First-principles data

| Compound | Symmetry | Method | Result |
|---|---|---|---|
| FeNb2Hf | Cmcm | r2SCAN | formation energy relative to the convex hull 149 meV per atom; cohesive energy 5.92 eV/atom; density of states at the Fermi level 0.91 per eV per atom; γ_band 8.56 mJ/(mol K²); crystallographic density Dx 10.06 g/cm^3; formation energy with SOC 0.049 eV/atom |
| Tc2FeTlO8 | P-1 | r²SCAN+U | formation energy relative to the convex hull 88 meV per atom; density of states at the Fermi level 0.28 per eV per atom; γ_band 8.0 mJ/(mol K²); crystallographic density Dx 4.71 g/cm^3; formation energy with SOC -1.524 eV/atom |
| Ba4CaSn3O12 | Im-3m | r2SCAN | formation energy relative to the convex hull 83 meV per atom; cohesive energy 5.10 eV/atom; density of states at the Fermi level 0.49 per eV per atom; γ_band 23.4 mJ/(mol K²); crystallographic density Dx 6.29 g/cm^3; formation energy with SOC -2.396 eV/atom |
| AlRu5Zr4 | P4/mmm | r2SCAN | formation energy relative to the convex hull 21 meV per atom; cohesive energy 6.51 eV/atom; density of states at the Fermi level 0.23 per eV per atom; γ_band 5.5 mJ/(mol K²); crystallographic density Dx 9.00 g/cm^3 |
| Ni10NbLa | Pmmm | r2SCAN | formation energy relative to the convex hull 94 meV per atom; cohesive energy 4.86 eV/atom; density of states at the Fermi level 0.77 per eV per atom; γ_band 21.7 mJ/(mol K²); crystallographic density Dx 8.72 g/cm^3 |
| TlPd5As | P4/mmm | r2SCAN | formation energy relative to the convex hull 0.0 meV per atom; cohesive energy 4.01 eV/atom; density of states at the Fermi level 0.15 per eV per atom; γ_band 2.52 mJ/(mol K²); crystallographic density Dx 11.66 g/cm^3; formation energy with SOC -0.376 eV/atom |
| YCa2Sr3Te6 | C2/m | r²SCAN+rVV10 | formation energy relative to the convex hull 22 meV per atom; cohesive energy 4.37 eV/atom; density of states at the Fermi level 0.23 per eV per atom; γ_band 6.4 mJ/(mol K²); crystallographic density Dx 4.94 g/cm^3; formation energy with SOC -1.895 eV/atom |
| RuY3La | Cm | r2SCAN | formation energy relative to the convex hull 65 meV per atom; cohesive energy 4.69 eV/atom; density of states at the Fermi level 0.83 per eV per atom; γ_band 9.75 mJ/(mol K²); crystallographic density Dx 5.72 g/cm^3 |
| SrMo6Te6 | P-6 | r²SCAN+rVV10 | formation energy relative to the convex hull 0.0 meV per atom; cohesive energy 4.61 eV/atom; density of states at the Fermi level 0.15 per eV per atom; γ_band 4.5 mJ/(mol K²); crystallographic density Dx 6.96 g/cm^3; formation energy with SOC -0.521 eV/atom |
| AlCu3Ti | Cmcm | r2SCAN | formation energy relative to the convex hull 19 meV per atom; cohesive energy 4.24 eV/atom; density of states at the Fermi level 0.43 per eV per atom; γ_band 5.00 mJ/(mol K²); crystallographic density Dx 6.79 g/cm^3 |
| Au3CuPd8 | P1 | r2SCAN | formation energy relative to the convex hull 18 meV per atom; cohesive energy 3.97 eV/atom; density of states at the Fermi level 1.07 per eV per atom; γ_band 30.4 mJ/(mol K²); crystallographic density Dx 13.6 g/cm^3; formation energy with SOC -0.066 eV/atom |
| AuPd4Fe | Pmmm | r2SCAN | formation energy relative to the convex hull 27 meV per atom; cohesive energy 4.20 eV/atom; density of states at the Fermi level 0.53 per eV per atom; γ_band 7.44 mJ/(mol K²); crystallographic density Dx 12.52 g/cm^3; formation energy with SOC -0.123 eV/atom |
| Au3Ag4Mn | C2/m | r2SCAN | formation energy relative to the convex hull 85 meV per atom; cohesive energy 3.18 eV/atom; density of states at the Fermi level 0.35 per eV per atom; γ_band 6.48 mJ/(mol K²); crystallographic density Dx 13.02 g/cm^3; formation energy with SOC -0.063 eV/atom |
| Rh2MgY6 | Immm | r2SCAN | formation energy relative to the convex hull 19 meV per atom; cohesive energy 4.62 eV/atom; density of states at the Fermi level 0.97 per eV per atom; γ_band 20.52 mJ/(mol K²); crystallographic density Dx 5.31 g/cm^3 |
| Ga3Pt2Sc2Si | Cm | r2SCAN | formation energy relative to the convex hull 11 meV per atom; cohesive energy 5.03 eV/atom; density of states at the Fermi level 0.24 per eV per atom; γ_band 4.64 mJ/(mol K²); crystallographic density Dx 9.02 g/cm^3; formation energy with SOC -0.948 eV/atom |
| Sn3PdIr2Sc3 | P-62m | r2SCAN | formation energy relative to the convex hull 0.0 meV per atom; cohesive energy 5.35 eV/atom; density of states at the Fermi level 0.18 per eV per atom; γ_band 3.96 mJ/(mol K²); crystallographic density Dx 9.67 g/cm^3; formation energy with SOC -0.874 eV/atom |
| ZnIr2Sc | P4/mmm | r2SCAN | formation energy relative to the convex hull 25 meV per atom; cohesive energy 5.62 eV/atom; density of states at the Fermi level 0.30 per eV per atom; γ_band 2.80 mJ/(mol K²); crystallographic density Dx 13.68 g/cm^3; formation energy with SOC -0.665 eV/atom |
| Zn4AgRh3 | P4/mmm | r2SCAN | formation energy relative to the convex hull 0.0 meV per atom; cohesive energy 3.53 eV/atom; density of states at the Fermi level 0.22 per eV per atom; γ_band 4.16 mJ/(mol K²); crystallographic density Dx 10.27 g/cm^3 |
| AuZrSb2 | Amm2 | r2SCAN | formation energy relative to the convex hull 53 meV per atom; cohesive energy 4.01 eV/atom; density of states at the Fermi level 0.59 per eV per atom; γ_band 5.52 mJ/(mol K²); crystallographic density Dx 9.58 g/cm^3; formation energy with SOC -0.462 eV/atom |
| InNb4SiC2 | P-6m2 | r2SCAN | formation energy relative to the convex hull 68 meV per atom; cohesive energy 6.57 eV/atom; density of states at the Fermi level 0.39 per eV per atom; γ_band 7.44 mJ/(mol K²); crystallographic density Dx 7.51 g/cm^3 |
| Co2AlB2 | Cmmm | r2SCAN | formation energy relative to the convex hull 69 meV per atom; cohesive energy 5.35 eV/atom; density of states at the Fermi level 0.36 per eV per atom; γ_band 4.20 mJ/(mol K²); crystallographic density Dx 6.25 g/cm^3 |
| Zn5PdY6 | Immm | r2SCAN | formation energy relative to the convex hull 2 meV per atom; cohesive energy 3.49 eV/atom; density of states at the Fermi level 0.70 per eV per atom; γ_band 19.9 mJ/(mol K²); crystallographic density Dx 5.98 g/cm^3 |
| ZrSc3S4 | P2/c | r2SCAN | formation energy relative to the convex hull 82 meV per atom; cohesive energy 5.67 eV/atom; density of states at the Fermi level 0.51 per eV per atom; γ_band 9.60 mJ/(mol K²); crystallographic density Dx 4.15 g/cm^3 |
| ZnCu2Ba3 | P4/mmm | r2SCAN | formation energy relative to the convex hull 127 meV per atom; cohesive energy 2.53 eV/atom; density of states at the Fermi level 0.95 per eV per atom; γ_band 13.38 mJ/(mol K²); crystallographic density Dx 5.32 g/cm^3 |